Computed values

Formula & Space group & System & Theory & Remark & Cl binding energy (one added atom) [eV] \\
\hline
Hf$_3$MoC$_4$ & No. 166 & Cl in an interstitial position & r2SCAN & with one C atom pushed out of its site, with the framework broken & -2.16 \\